First-principles data

formula, space group, system, method, remark, formation energy with the Fermi level at midgap [eV]
Ag2In2TeSe3, C2, "Mg on In's site, in the growth that favours it most", r2SCAN+rVV10 with HSE06 band edges, -, 0.79
Ba4MgSi2N6, Fddd, "Al on Mg's site, in the growth that favours it most", r2SCAN with HSE06 band edges, -, 0.49
CsTa3O6(SeO3)2, P-3m1, "Cs vacancy, in the growth that favours it most", r2SCAN with HSE06 band edges, further charges may be stable, 1.04
CuPt-ordered Ga2AsP, R3m, "Si on Ga's site, site 3a at 0 0 0, in the growth that favours it most", r2SCAN with HSE06 band edges, -, 0.36
sulvanite-type copper tantalum sulfide, -, "antisite Ta on the Cu sublattice (TaCu), at the chemical potential limit most favorable to the defect", r2SCAN with HSE06 band edges, -, 3.50
MgO, Fm-3m, "F on O's site, in the growth that favours it most", r2SCAN with HSE06 band edges, further charges may be stable, -0.50
ordered ZnSnAs1.5P0.5, "C2, #5", "Sm incorporated on the Zn sublattice (SmZn), at the chemical potential limit most favorable to the defect", r2SCAN+rVV10 with HSE06 band edges, -, 2.28
AgInGeTe4, I-4, "Al on Ge's site, in the growth that favours it most", r2SCAN+rVV10 with HSE06 band edges, -, 0.05